{"compound": "O5 Ti2 Tl2", "space_group": "C2/m", "system": "temperature: 300", "method": "Boltzmann equation in PET-MAD, on a structure that the potential relaxed and DFT didn't", "mean frequency-normalised phonon linewidth at room temperature from MLIP-based Boltzmann transport [%]": 14.66}